DFT-r2SCAN run on La2YCoIn (No. 123) finished: cell volume per atom = 28.8 A^3/atom